First-principles data

orthorhombic MgIrPtB (space group No. 38) | DFT (r2SCAN) | E_above_hull 75 meV atom⁻¹ | E$_{coh}$ 5.71 eV atom⁻¹ | D(E$_F$) 0.21 per eV per atom | unrenormalised electronic heat capacity coefficient 2.00 mJ/(mol K²) | crystallographic density D$_x$ 13.34 g cm⁻³ | heat of formation with spin-orbit effects included -0.515 eV atom⁻¹
monoclinic Zr$_3$Zn$_2$ (space group No. 12) | DFT (r2SCAN) | E_above_hull 54 meV atom⁻¹ | E$_{coh}$ 4.21 eV atom⁻¹ | D(E$_F$) 0.61 per eV per atom | unrenormalised electronic heat capacity coefficient 7.20 mJ/(mol K²) | crystallographic density D$_x$ 6.88 g cm⁻³ [expt.: Zr3Zn2 (P42/mnm): density = 6.62 g/cm³ (single crystal, X-ray density)]
monoclinic Zr$_2$Mo$_4$Zn$_3$C$_3$ (space group No. 15) | DFT (r2SCAN) | E_above_hull 24 meV atom⁻¹ | E$_{coh}$ 5.47 eV atom⁻¹ | D(E$_F$) 0.47 per eV per atom | unrenormalised electronic heat capacity coefficient 13.3 mJ/(mol K²) | crystallographic density D$_x$ 7.92 g cm⁻³
orthorhombic Ba$_2$AlSb$_2$ (space group No. 72) | r2SCAN+rVV10 | E_above_hull 111 meV atom⁻¹ | E$_{coh}$ 3.71 eV atom⁻¹ | D(E$_F$) 0.56 per eV per atom | unrenormalised electronic heat capacity coefficient 6.60 mJ/(mol K²) | crystallographic density D$_x$ 5.01 g cm⁻³ | heat of formation with spin-orbit effects included -0.949 eV atom⁻¹
rhombohedral Mo$_3$C$_2$ (space group No. 167) | DFT (r2SCAN) | E_above_hull 75 meV atom⁻¹ | E$_{coh}$ 6.49 eV atom⁻¹ | D(E$_F$) 0.75 per eV per atom | unrenormalised electronic heat capacity coefficient 8.90 mJ/(mol K²) | crystallographic density D$_x$ 8.86 g cm⁻³
orthorhombic Ca$_2$RhCuIn (space group No. 44) | DFT (r2SCAN) | E_above_hull 16 meV atom⁻¹ | E$_{coh}$ 3.61 eV atom⁻¹ | D(E$_F$) 0.55 per eV per atom | unrenormalised electronic heat capacity coefficient 6.50 mJ/(mol K²) | crystallographic density D$_x$ 5.44 g cm⁻³
tetragonal Zr$_2$Ni$_2$Rh$_4$B (space group No. 139) | DFT (r2SCAN) | E_above_hull 0.0 meV atom⁻¹ | E$_{coh}$ 6.19 eV atom⁻¹ | D(E$_F$) 0.55 per eV per atom | unrenormalised electronic heat capacity coefficient 11.61 mJ/(mol K²) | crystallographic density D$_x$ 9.79 g cm⁻³
orthorhombic NbFeGe (space group No. 62) | DFT (r2SCAN) | E_above_hull 10 meV atom⁻¹ | E$_{coh}$ 5.35 eV atom⁻¹ | D(E$_F$) 0.47 per eV per atom | unrenormalised electronic heat capacity coefficient 3.30 mJ/(mol K²) | crystallographic density D$_x$ 8.31 g cm⁻³
SrLa5Sn3 (space group P63/mcm) | DFT (r2SCAN) | E_above_hull 25 meV atom⁻¹ | E$_{coh}$ 4.19 eV atom⁻¹ | D(E$_F$) 0.53 per eV per atom | unrenormalised electronic heat capacity coefficient 11.34 mJ/(mol K²) | crystallographic density D$_x$ 6.38 g cm⁻³ | heat of formation with spin-orbit effects included -0.718 eV atom⁻¹
orthorhombic Sr$_6$GaSi$_2$ (space group No. 71) | DFT (r2SCAN) | E_above_hull 79 meV atom⁻¹ | E$_{coh}$ 2.89 eV atom⁻¹ | D(E$_F$) 0.65 per eV per atom | unrenormalised electronic heat capacity coefficient 13.77 mJ/(mol K²) | crystallographic density D$_x$ 3.36 g cm⁻³
monoclinic Er$_2$CoSi$_2$ (space group No. 12) | DFT (r2SCAN) | E_above_hull 3 meV atom⁻¹ | D(E$_F$) 0.40 per eV per atom | unrenormalised electronic heat capacity coefficient 4.65 mJ/(mol K²) | crystallographic density D$_x$ 8.20 g cm⁻³ | M$_{tot}$ (excl. 4f) 0.38 μB per formula unit
trigonal Rb$_3$Li$_2$AgF$_9$ (space group No. 164) | DFT (r2SCAN) | E_above_hull 26 meV atom⁻¹ | E$_{coh}$ 3.49 eV atom⁻¹ | D(E$_F$) 0.43 per eV per atom | unrenormalised electronic heat capacity coefficient 15.2 mJ/(mol K²) | crystallographic density D$_x$ 4.08 g cm⁻³